First-principles data

Au5Cu (P-62m, no. 189) | r²SCAN | Cu-3d N(EF) per eV per Cu atom: 0.11 | Au-5d N(EF) per eV per Au atom: 0.085
Al8Ga4PtCoY2 (I4/mmm, no. 139) | GGA-PBEsol | average volume per atom: 17.5 A^3/atom